DFT-PBEsol gives Cu3Pt (space group P6_3/mmc) a cell volume (Z = 2) of 98.80 Å³.